According to DFT-PBE, BaSbF₅ (P4/nmm) has a unit cell volume of 253.1 Å³ and a number of atoms in the cell of 14.
At the DFT (r2SCAN) level, CsRb₅Au₂Br₄ (C2/m) shows a unit cell volume (24 atoms) of 1030 Å³.
At the PET-OMat-S (machine-learned potential) level, Mg₂SiGeP₄ (I4̄) shows a volume of the unit cell of 350.3 Å³ and a number of formula units Z of 2.
At the DFT (r2SCAN) level, CsSrF3 (R-3c) shows a unit cell volume (hexagonal axes) of 643.5 Å³, a number of atoms in the cell of 30 and a volume per atom of 21.45 Å³.